Simulation summary

Compound; Space group; Case; Method; Remark; Result
bcc Nb(110)/orthorhombic Si2N2O(110) stack, coincidence cell 2; -; -; r²SCAN+rVV10; this method failed a lab check: work of separation; work of separation 2.57 J/m^2
TiN(100)/monolayer antimonene junction; -; -; r²SCAN+rVV10; -; "unrelaxed work of separation W_sep 0.609 J/m^2; vertical separation d_z at the interface 3.09 angstrom; work function Φ of the contact 2.82 eV; VL shift on addition of the two-dimensional layer 0.920 eV"
P2WO8; No. 164; -; DFT-r2SCAN; doubtful: it includes the strain energy of another functional's geometry; formation energy per atom -2.21 eV atom⁻¹
La2CoPtC; No. 123; -; DFT-r2SCAN; -; "density of electronic states g(E) within roughly 0.2 eV on either side of the Fermi level 0.487 states/eV per atom; VRH shear modulus G 37.38 GPa; E_VRH 100.7 GPa; c11 181.8 GPa; c12 74.69 GPa; c13 43.97 GPa"
HfAgAu2; No. 59; -; DFT-r2SCAN; -; average volume per atom 18.0 Å³/atom
iron vanadate; No. 82; -; r²SCAN+U; -; "zz component of the Fe electric-field-gradient tensor in its principal axis system -0.013 ×10²¹ V/m²; Fe quadrupolar asymmetry parameter η_Q 0.00; zz component of the V electric-field-gradient tensor in its principal axis system -0.162 ×10²¹ V/m²; V quadrupolar asymmetry parameter η_Q 0.00; unsigned quadrupole coupling constant (QCC) of V 0.204 MHz; highest-frequency V NQR line 0.044 MHz"
Na2Li2Ru7Ga2Al6; No. 63; -; r²SCAN+rVV10; -; average volume per atom 16.3 Å³/atom
Rb2CeAg2Se4; No. 12; -; r²SCAN+rVV10 shifted to the HSE06 gap; -; "refractive index (589 nm, nearly ⊥ ab plane) 2.56; refractive index along the b axis at 589 nm 2.64; index of refraction at 9° to the a-axis for a wavelength of 589 nm 3.15"
TaMn2Ga; No. 225; -; DFT-PBEsol; -; formation energy per atom -0.24 eV atom⁻¹
CaRuIrGa2; P4/nmm; -; r²SCAN + SOC; -; spin-only saturation magnetization μ₀M_s 0.12 T
MgAlInGeO6; R3; -; MACE-MPA-0 (machine-learned potential); -; formation energy per atom -2.34 eV atom⁻¹
HfNiSi; No. 62; electrons as charge carriers; HSE06 + SOC; -; "peak thermoelectric power factor per relaxation time at 300 K 11 ×10¹⁰ W/(m K² s); peak thermoelectric power factor per relaxation time at 600 K 30 ×10¹⁰ W/(m K² s); peak thermoelectric power factor per relaxation time at 900 K 43 ×10¹⁰ W/(m K² s)"
Ti2CuAu; No. 123; -; DFT-r2SCAN; -; "shortest Cu–Au bond length 2.79 angstrom; minimum Ti–Ti interatomic distance 2.79 angstrom"
Rb2CsNbSe4; No. 121; -; DFT-PBEsol; -; formation energy per atom -1.00 eV atom⁻¹
TaBSe; R-3m; -; r²SCAN+rVV10; -; "L* (CIELAB colour) 69; a* coordinate in CIELAB color space 9; CIE 1976 b* coordinate -1; C* (CIELAB color) 9"
ZrCuAgZn; No. 216; -; DFT-r2SCAN; -; "real permittivity ε′ at 633 nm -0.45; imaginary dielectric function ε_2(633 nm) 13"
C18H10F2N2S4; No. 2; -; HSE06+D3(BJ); doubtful: the k-mesh, or the interpolation on it, may be too coarse; computed band gap 0.00 eV
Cd2OSe; No. 122; -; DFT-r2SCAN; -; "hydrostatic pressure coefficient of the energy gap 20.7 meV/GPa; computed hydrostatic deformation potential of the gap (dE_g/dlnV) -1.56 eV; computed direct band gap deformation potential ∂E_g,dir/∂ln V -1.56 eV; incompressibility K 75.2 GPa"
tin selenohypodiphosphate; No. 7; -; r²SCAN+rVV10; -; "m_n* at 9° to the bc-plane normal 0.33 m₀; electron effective mass along b 1.3 m₀; electron effective mass m_e* at 9° from c 1.6 m₀"
Y4Rh7Ge6; No. 229; -; DFT-r2SCAN; -; "imaginary dielectric function ε_2 (interband only) at 0.5 eV 62; imaginary dielectric function ε_2 (interband only) at 0.75 eV 26; imaginary dielectric function ε_2 (interband only) at 1 eV 16; imaginary dielectric function ε_2 (interband only) at 1.25 eV 16; imaginary dielectric function ε_2 (interband only) at 1.5 eV 22; imaginary dielectric function ε_2 (interband only) at 2 eV 27"
calcium indate; No. 62; -; DFT-r2SCAN; -; "electron Fröhlich coupling constant 1.59; binding energy of the electron polaron 91 meV; electron-polaron mass m_pol 0.38 m₀; effective LO phonon energy ħω_LO 56 meV"
MnRh3Ge2; No. 194; -; DFT-r2SCAN; -; average volume per atom 14.5 Å³/atom
C2H6N8O5; P-1; -; r²SCAN+rVV10; -; average electron effective mass 5.70 m₀
RbPuO3(SeO3); No. 1; -; DFT-r2SCAN; -; "shortest Se–O bond length 1.70 angstrom; shortest Pu–O bond length 1.78 angstrom; shortest Rb–O bond length 2.86 angstrom"